Computed values

- WZ indium monophosphide: G0W0@r²SCAN (with r²SCAN's spin-orbit coupling added) computed E_g^dir (G0W0+SOC) 1.50 eV, computed difference between the direct and fundamental band gaps (G0W0+SOC) 0.00 eV
- Sc2Pt2Al in C2/c: r2SCAN meta-GGA D(E_F) with spin-orbit interaction 0.61 per eV per atom, E_coh (SOC) 5.56 eV/atom
- Ba2Sc2Bi2As in I4/mmm: r²SCAN+rVV10 interband part of Im ε(ω) at a photon energy of 3 eV 11, interband part of Im ε(ω) at a photon energy of 5 eV 5.8
- SrPu3V4O16 in P-4m2: r²SCAN+U computed bandgap energy 0.0 eV
- Cr4CoIr3 in I4/mmm: r2SCAN meta-GGA Cr quadrupolar asymmetry parameter η_Q 0.90, size of the Cr NMR quadrupolar coupling C_Q 3.33 MHz, highest ν_NQR(Cr) 1.87 MHz, EFG tensor eigenvalue V_zz for Co -3.75 ×10²¹ V/m²
- HfGeS in P4/nmm: r2SCAN meta-GGA shear modulus μ 89.5 GPa, Young's modulus E 220 GPa, transverse contraction ratio 0.23, D_calc 9.02 g/cc, hydrostatic bulk modulus 133 GPa, universal anisotropy factor A_U 0.08 [measured: density 9.09 g/cm³ (tetragonal, X-ray density)]
- Na3YBi2Se6 in C2/m: r²SCAN+rVV10 shifted to the HSE06 gap refractive index in the long-wavelength limit 2.86, electronic contribution to the dielectric constant 8.19, 589 nm refractive index 3.24, long-wavelength refractive-index anisotropy 0.234, birefringence value (Δn) at λ = 589 nm 0.372, photon energy hν at the 1 per micron onset of direct absorption 2.88 eV
- aluminium orthovanadate (AlVO4) in F-43m, +2% biaxial strain in (001), no Poisson relaxation: CHGNet 0.3.0 (machine-learned potential) softest optical mode frequency at q = 0 (negative if unstable) -46.42 cm⁻¹
- CaLa3Mg4 in Pmmm: r2SCAN meta-GGA (remark: metallic, and in good metals electrons carry most of the heat) ratio of bulk modulus to shear modulus 1.60, longitudinal elastic wave velocity (v_l) 3.99 km s⁻¹, sound velocity v_T (shear mode) 2.33 km s⁻¹, average speed of sound 2.59 km s⁻¹, Debye temperature (Θ_D) 244 K, minimum lattice thermal conductivity 0.48 W/m-K
- ScMg2Au2 in Pmmn: r2SCAN meta-GGA plasma energy 4.06 eV, root-mean-square Fermi velocity 4.10 ×10⁵ m/s, bulk resistivity × electron mean free path 13.7 ×10⁻¹⁶ Ω m², minimum plasma frequency 3.21 eV, largest principal plasma frequency 4.61 eV, ρλ along the most favorable axis 11.3 ×10⁻¹⁶ Ω m²
- La6AgAu in I4/mmm: r2SCAN meta-GGA (remark: metallic, and in good metals electrons carry most of the heat) ratio of bulk modulus to shear modulus 1.89, longitudinal elastic wave velocity (v_l) 3.01 km s⁻¹, sound velocity v_T (shear mode) 1.67 km s⁻¹, average speed of sound 1.86 km s⁻¹, Debye temperature (Θ_D) 173 K, minimum lattice thermal conductivity 0.34 W/m-K
- CsBrO3 in R3m: r2SCAN meta-GGA highest linear electro-optical (Pockels) coefficient 1.66 pm/V, (n³r)_max 6.37 pm/V, highest n³r normalized by the relative permittivity in the field direction 1.31 pm/V
- cordylite-(Ce) NaBaCe2(CO3)4F: r²SCAN+U size of the Ba NMR quadrupolar coupling C_Q 48.2 MHz, highest ν_NQR(Ba) 24.1 MHz, EFG tensor eigenvalue V_zz for F 3.55 ×10²¹ V/m², F quadrupolar asymmetry parameter η_Q 0.00
- Ba2PbYCu3O7 in Cm: r2SCAN meta-GGA energy above the hull (EAH) 0.0 meV per atom, cohesive energy of the solid 5.05 eV/atom, D_calc 6.95 g/cc, formation enthalpy with spin-orbit coupling -1.991 eV/atom
- C3H10CaCl2N2O4 in P-1: r²SCAN+rVV10 first-neighbor distance r(O–H) 0.98 Å, first-neighbor distance r(N–H) 1.01 Å, first-neighbor distance r(C–H) 1.09 Å, first-neighbor distance r(C–O) 1.25 Å, first-neighbor distance r(H–Cl) 2.11 Å, first-neighbor distance r(Ca–O) 2.26 Å
- AcPuO4(OH)2 in P-1: r2SCAN meta-GGA electron effective mass at 18° from the a axis 11 m0, m_e* (19° from c*) 14 m0, electron effective mass at 14° from the normal to the ac plane 38 m0
- CuBSe2(101) [I-42d]/LaAlO3(110) [Pm-3m] stack: r²SCAN+rVV10 separation work 0.82 J m-2, smallest cross-interface atomic separation 1.33 Å, dipole-induced potential shift at the interface 0.94 eV
- BiMgNi2O6 in R3: r²SCAN+U Bader partial charge averaged over Bi sites 2.54 e, Bader partial charge averaged over Mg sites 1.76 e, Bader partial charge averaged over Ni sites 1.39 e, Bader partial charge averaged over O sites -1.18 e
- TeO2/GaGeTe vdW heterojunction: r²SCAN+rVV10 with HSE06 band edges (remark: this method failed a lab check: barrier for holes) valence band offset ΔE_v (positive if lower in TeO2) 1.33 eV
- BiGaSe3 in Ama2: HSE06 + SOC 900 K conductivity-to-relaxation-time ratio (undoped) 0.00065 ×10¹⁸ per Ω m s
- Mg4Pd2Ga5 in P2/m: r2SCAN meta-GGA interband part of Im ε(ω) at a photon energy of 3 eV 9.3, interband part of Im ε(ω) at a photon energy of 5 eV 3.7
- LaZnIn in P63mc, Ag(Zn) center, on 1 of 8 sublattice sites: DFT-LDA average DOS within approximately ±0.4 eV of the Fermi level 0.586 states/eV per atom
- RhIrO4 in I41md: r2SCAN meta-GGA interband part of Im ε(ω) at a photon energy of 3 eV 6.3, interband part of Im ε(ω) at a photon energy of 5 eV 6.8
- wolframite indium orthotantalate, 300 K: r2SCAN meta-GGA median mean free path Λ of thermal energy carriers 49 nm, median group velocity v_g of the heat carriers 2.7 km s⁻¹, median phonon lifetime (heat-carrying modes) 17 ps
- ordered Al0.75Ga0.25 in Pm-3m: SCAN V/N 16 Å^3/atom
- RhIr3Ga4 in P4/mmm, Mössbauer signal from 193Ir nuclei: r2SCAN meta-GGA site-averaged isomer shift δ_IS (rel. to Ir metal) -1.24 mm/s
- Rb4Au4SeS3 in Imm2: r2SCAN meta-GGA mean clamped-ion dielectric constant 4.213, n_∞ (orientational average) 2.053
- Sn0.125Si0.875/Ge0.625Si0.375 heterojunction, coherently strained to (001)-oriented Sn0.125Si0.875: HSE06 + SOC conduction band offset ΔE_c (positive if lower in Sn0.125Si0.875) 0.279 eV, valence band offset ΔE_v (positive if lower in Ge0.625Si0.375) -0.172 eV, computed energy gap of Sn0.125Si0.875 0.829 eV, computed energy gap of Ge0.625Si0.375 0.936 eV
- BaAl2Ge2 in Pnma, CB electrons: r²SCAN + SOC (remark: The undoped crystal's own electrons and holes change the coefficient by 10 μV/K or more up to 10²⁰ per cm³ at 300 K, up to 10²⁰ at 600 K and up to 10²⁰ at 900 K, and the second set's often at heavier doping and lower temperature too. Those values hang on the overlap, and on giving electrons and holes the same relaxation time. r2SCAN can close a real gap. HSE06 gives these bands no gap) Seebeck coefficient at 600 K and a carrier concentration of 1e+18 cm⁻³ -26 μV K⁻¹, Seebeck coefficient at 600 K and a carrier concentration of 1e+19 cm⁻³ -29 μV K⁻¹, Seebeck coefficient at 600 K and a carrier concentration of 1e+20 cm⁻³ -57 μV K⁻¹, Seebeck coefficient at 600 K and a carrier concentration of 1e+21 cm⁻³ -35 μV K⁻¹
- La2Ir4SnGe3 in P-4m2: r2SCAN meta-GGA resistivity–mean free path product along the worst axis 41.7 ×10⁻¹⁶ Ω m²
- CaAl5 in P6/mmm: r2SCAN meta-GGA plasma energy 6.59 eV, root-mean-square Fermi velocity 9.40 ×10⁵ m/s, bulk resistivity × electron mean free path 11.3 ×10⁻¹⁶ Ω m², minimum plasma frequency 6.03 eV, largest principal plasma frequency 7.59 eV, ρλ along the most favorable axis 8.82 ×10⁻¹⁶ Ω m²
- ordered Cd0.8Zn0.2S in R3m, Li(Cd) center, Wyckoff position 3a at (0, 0, 0.2), chemical potentials most favourable to the defect: r²SCAN with HSE06 band edges (remark: further charges may be stable) E_f(q = -1, E_F = E_VBM) 1.40 eV